[r2SCAN meta-GGA] orthorhombic Ba2CdAs2 [No. 36]: total spin moment per formula unit = 0.00 μB
[DFT (PBEsol)] cubic TaW2Co [No. 225] (remark: not the ground state): total spin moment per formula unit = 1.46 μB
[DFT-LDA] tetragonal Fe2PtPd [No. 123]: total spin moment per formula unit = 6.16 μB
[r2SCAN meta-GGA] tetragonal Ba2Ac5As3S4 [No. 139]: total spin moment per formula unit = 0.00 μB
[MN15-L] perovskite-type Mn4C (remark: doubtful): total spin moment per formula unit = 4.75 μB
[r2SCAN meta-GGA] trigonal CsSc4SnO2Te2 [No. 164]: total spin moment per formula unit = 0.00 μB
[r2SCAN+U] trigonal Ni2MoO6 [No. 162]: total spin moment per formula unit = 2.00 μB
[DFT-LDA] Mn5FeSn2 [Amm2] (remark: another spin order may be lower): total spin moment per formula unit = 17.51 μB